CuF3 (R-3c), at 300 kelvin
functional: r2SCAN meta-GGA
κL: 15 W m-1 K-1
lattice thermal conductivity without isotope scattering: 15 W m-1 K-1
lattice thermal conductivity including grain-boundary scattering (100 nm grains): 11 W m-1 K-1
lattice thermal diffusivity αL: 5.0 mm²/s
volumetric specific heat at constant volume: 3.06 MJ/(m³ K)
heat-capacity-weighted anharmonic linewidth-to-frequency ratio in percent: 1.3

Cu2CdGeSe2S2 (Fmm2), at 300 kelvin
functional: r2SCAN meta-GGA
a-axis lattice thermal conductivity: 4.1 W m-1 K-1
b-axis lattice thermal conductivity: 4.2 W m-1 K-1
lattice thermal conductivity along the c axis: 3.3 W m-1 K-1

Ba2MgB6O12 (R-3), at 300 kelvin
functional: r2SCAN meta-GGA
κL: 2.7 W m-1 K-1
lattice thermal conductivity without isotope scattering: 2.7 W m-1 K-1
lattice thermal conductivity including grain-boundary scattering (100 nm grains): 2.0 W m-1 K-1
lattice thermal diffusivity αL: 1.2 mm²/s
volumetric specific heat at constant volume: 2.16 MJ/(m³ K)
heat-capacity-weighted anharmonic linewidth-to-frequency ratio in percent: 3.4

Mg4VO5 (I4/m), at 300 kelvin
functional: r2SCAN+U
a-axis lattice thermal conductivity: 33 W m-1 K-1
b-axis lattice thermal conductivity: 33 W m-1 K-1
lattice thermal conductivity along the c axis: 34 W m-1 K-1

CuNiAuO4 (Imma), at 600 kelvin
functional: r2SCAN+U
remark: metallic, and in good metals electrons carry most of the heat; the lattice part leaves out scattering by electrons, so may be too high
a-axis lattice thermal conductivity: 3.5 W m-1 K-1
b-axis lattice thermal conductivity: 3.8 W m-1 K-1
lattice thermal conductivity along the c axis: 3.7 W m-1 K-1

Sr2NiN2 (I4/mmm), at 600 kelvin
functional: r2SCAN meta-GGA
κL: 4.3 W m-1 K-1
lattice thermal conductivity without isotope scattering: 4.4 W m-1 K-1
lattice thermal conductivity including grain-boundary scattering (100 nm grains): 3.5 W m-1 K-1
lattice thermal diffusivity αL: 2.0 mm²/s
volumetric specific heat at constant volume: 2.17 MJ/(m³ K)
heat-capacity-weighted anharmonic linewidth-to-frequency ratio in percent: 4.2

α-PbO (P4/nmm), at 300 K
functional: r2SCAN+rVV10
a-axis lattice thermal conductivity: 10 W m-1 K-1
b-axis lattice thermal conductivity: 10 W m-1 K-1
lattice thermal conductivity along the c axis: 1.9 W m-1 K-1
measured: PbO (phase not stated): thermal conductivity = 2.77 W/(m K) (ceramic, 311 K, not fully dense, bulk density 7.98 g/cm3, high vacuum apparatus), thermal conductivity = 2.8 W/(m K) (298 K)

NbS4 (C2/c), at 300 K
functional: r2SCAN+rVV10
κL: 6.1 W m-1 K-1
lattice thermal conductivity without isotope scattering: 6.1 W m-1 K-1
lattice thermal conductivity including grain-boundary scattering (100 nm grains): 4.1 W m-1 K-1
lattice thermal diffusivity αL: 3.9 mm²/s
volumetric specific heat at constant volume: 1.58 MJ/(m³ K)
heat-capacity-weighted anharmonic linewidth-to-frequency ratio in percent: 0.95

InGa7O12 (P-1), at 300 kelvin
functional: r2SCAN meta-GGA
a-axis lattice thermal conductivity: 9.7 W m-1 K-1
b-axis lattice thermal conductivity: 10 W m-1 K-1
lattice thermal conductivity along the c axis: 12 W m-1 K-1

Cu2ZnGeTeS3 (Cm), at 300 kelvin
functional: r2SCAN meta-GGA
κL: 6.4 W m-1 K-1
lattice thermal conductivity without isotope scattering: 6.5 W m-1 K-1
lattice thermal conductivity including grain-boundary scattering (100 nm grains): 2.9 W m-1 K-1
lattice thermal diffusivity αL: 3.4 mm²/s
volumetric specific heat at constant volume: 1.87 MJ/(m³ K)
heat-capacity-weighted anharmonic linewidth-to-frequency ratio in percent: 2.7

Rb2Cu2TiS4 (P42/mcm), at 300 K
functional: r2SCAN meta-GGA
a-axis lattice thermal conductivity: 2.2 W m-1 K-1
b-axis lattice thermal conductivity: 2.2 W m-1 K-1
lattice thermal conductivity along the c axis: 1.4 W m-1 K-1

Cs2NaScP2 (Ibam), at 300 kelvin
functional: r2SCAN+rVV10
a-axis lattice thermal conductivity: 1.7 W m-1 K-1
b-axis lattice thermal conductivity: 0.95 W m-1 K-1
lattice thermal conductivity along the c axis: 2.5 W m-1 K-1